Simulation summary

* trigonal MnBPO$_4$(OH)$_2$ (space group P3$_2$21, trigonal): r²SCAN+U heat of formation -2.15 eV per atom
* tetragonal RuIrGeSi (space group P4mm, tetragonal): vdW-DF2 (remark: doubtful: it includes the strain energy of another functional's geometry) heat of formation 0.14 eV per atom
* monoclinic calcium neptunate (CaNpO$_4$) (space group C2/m, monoclinic): r²SCAN+rVV10 heat of formation -3.27 eV per atom
* tetragonal Pa$_2$AsS (space group P4/mmm, tetragonal): r²SCAN heat of formation -1.44 eV per atom
* orthorhombic Sc-Mg-In compound ScMg$_5$In$_2$ (space group Amm2, orthorhombic): r²SCAN heat of formation -0.18 eV per atom
* tetragonal Hf-Pd-Cu compound HfPd$_2$Cu (space group P4/mmm, tetragonal): PBEsol heat of formation -0.58 eV per atom
* rhombohedral Sr$_3$Mg$_2$As$_2$Se$_2$ (space group R$\bar{3}$m, rhombohedral): r²SCAN+rVV10 heat of formation -1.71 eV per atom
* orthorhombic copper mercury aluminum telluride (CuHg$_2$AlTe$_4$) (space group Pmn2$_1$, orthorhombic): r²SCAN heat of formation -0.30 eV per atom